DFT results

O6PbPuSr2 [P21/c, no. 14]
functional: r2SCAN
unit cell volume: 320.8 Å³
number of formula units Z: 2
volume per atom: 16.04 Å³

FeNiP2S6 [C2, no. 5]
functional: vdW-DF-cx
unit cell volume (Z = 2): 367.4 Å³
volume per atom: 18.37 Å³

LaRuSi3 [I4mm]
functional: r2SCAN
unit cell volume (10 atoms): 181.2 Å³

Pt3RhV2 [Pmm2, no. 25]
functional: r2SCAN
unit cell volume: 85.16 Å³
number of atoms in the cell: 6

CrMoTa4 [Amm2, no. 38]
functional: TM
unit cell volume (Z = 2): 196.8 Å³
volume per atom: 16.40 Å³

W2C [Pbcn]
functional: PBEsol
unit cell volume (12 atoms): 147.6 Å³
volume per atom: 12.30 Å³

Ti6MoWFe4 [I4/mmm]
functional: MACE-MPA-0 (machine-learned potential)
unit cell volume: 337.3 Å³
number of formula units Z: 2

AuCuS4SnZn [I-4, no. 82]
functional: r2SCAN+rVV10
unit cell volume: 333.4 Å³
number of atoms in the cell: 16

CGeY2 [R-3m, no. 166]
functional: PBEsol
unit cell volume (hexagonal axes): 241.6 Å³
number of atoms in the cell: 12
volume per atom: 20.13 Å³

AgAu3Fr4S4 [C2/m, no. 12]
functional: r2SCAN
unit cell volume: 858.6 Å³
number of formula units Z: 2

AgTiVO5 [P-1]
functional: r2SCAN
unit cell volume: 390.1 Å³
number of formula units Z: 4
volume per atom: 12.19 Å³

Au2Sc3Zn [P4/mmm, no. 123]
functional: AM05
unit cell volume (6 atoms): 111.6 Å³